Computed values

| formula | space group | method | total magnetic moment [μB/formula unit] |
|---|---|---|---|
| CaCrF₅ | C2/c | r2SCAN+U | 0.00 |